DFT results

1. Zr2FeCo3Si4 (P-4m2, #115): r2SCAN total magnetic moment per formula unit 0.00 μB
2. K2BaMnBr6 (P-3m1, #164): LDA (remark: another spin order may be lower) total magnetic moment per formula unit 5.0 μB
3. LaMnCrGe2 (I-4m2, #119): LDA (remark: not the ground state) total magnetic moment per formula unit 2.8 μB
4. NiFe (Pm-3m, #221): LDA total magnetic moment per formula unit 3.32 μB
5. RuBiFe2O6 (R3, #146): rSCAN (remark: another spin order may be lower) total magnetic moment per formula unit 1.0 μB
6. Fe2Sb3Te (Pm, #6): r2SCAN total magnetic moment per formula unit 0.1 μB
7. Zr3VB8 (P6/mmm, #191): r2SCAN total magnetic moment per formula unit 0.00 μB
8. IrMn2Al3 (P4/mmm, #123): PBEsol (remark: another spin order may be lower) total magnetic moment per formula unit 3.51 μB
9. Hf3NiO (Cmcm): r2SCAN total magnetic moment per formula unit 0.00 μB
10. La3Tm (P63/mmc): r2SCAN (remark: 4f moments left out; the magnetic order is undecided) total magnetic moment per formula unit 0.57 μB
11. L12 FePt3 (Pm-3m): LDA (remark: in its own antiferromagnetic order) total magnetic moment per formula unit 0.00 μB
12. LaCrS3 (Pnma, #62): HSEsol (remark: other calculations of this phase find no net moment) total magnetic moment per formula unit 3.0 μB
13. LaSnI (P-3m1, #164): r2SCAN+rVV10 total magnetic moment per formula unit 0.00 μB
14. NiPd (R-3m): PBE total magnetic moment per formula unit 1.04 μB
15. DySb3Se4S2 (P2_1/m, #11): r2SCAN+rVV10 (remark: 4f moments left out) total magnetic moment per formula unit 0.00 μB
16. Li2AgB2 (R-3m): r2SCAN+rVV10 total magnetic moment per formula unit 0.00 μB